{"compound": "tetragonal BaAg2Sn2", "space_group": "I4/mmm, no. 139", "system": "-0.75% biaxial strain in the (100) plane", "method": "hybrid DFT (HSE06)", "lowest ω_opt(Γ) (< 0 if imaginary) [cm⁻¹]": 22.96}
{"compound": "LaAlCl6", "space_group": "Fm-3m", "method": "PET-MAD-S 1.6 (machine-learned potential)", "lowest ω_opt(Γ) (< 0 if imaginary) [cm⁻¹]": -59.97}